Calculated properties

r2SCAN+rVV10 run on Cd(10-10)/1L WS2 junction finished: vacuum level shift on adding the 2D layer = 0.203 eV